DFT results

Crystal & Space group & Functional & Result \\
\hline
Er$_{2}$BiN$_{2}$ & #139 & r²SCAN & cell volume 194.6 Å³; number of formula units Z 2; volume per atom 19.46 Å³ \\
LaYIn$_{2}$O$_{6}$ & #123 & SevenNet-0 (machine-learned potential) & cell volume V (10 atoms) 143.2 Å³; volume per atom 14.32 Å³ \\
Sc$_{4}$Mn$_{4}$Pb$_{3}$Si & #107 & r2SCAN+rVV10 & unit-cell volume (Z = 2) 491.7 Å³ \\
MgBi$_{2}$HfO$_{6}$ & #146 & PBEsol & cell volume (hexagonal axes, Z = 3) 400.9 Å³ \\
Nb$_{2}$Si$_{3}$C$_{5}$ & #119 & r²SCAN & unit-cell volume 237.4 Å³; number of atoms in the cell 20 \\
NaInSe$_{2}$ & #166 & BLYP & unit cell volume (hexagonal axes, Z = 3) 316.9 Å³ \\
CSi$_{3}$ & #187 & SCAN+rVV10 & unit cell volume 117.7 Å³; number of atoms in the cell 8 \\
SrNS$_{4}$ & #2 & WC & volume of the unit cell (Z = 2) 242.7 Å³; volume per atom 20.22 Å³ \\
TiIr2 & Pnma & PBEsol & volume of the unit cell (12 atoms) 171.9 Å³ \\
Si$_{2}$C$_{3}$ & #12 & HSE06 & cell volume (20 atoms) 195.9 Å³; volume per atom 9.797 Å³ \\
Pt10GaSn & P-1 & HSE06 & volume of the conventional unit cell (Z = 1) 185.4 Å³ \\
ZrNbMoPd & F-43m & PBEsol & cell volume 272.3 Å³; number of formula units Z 4 \\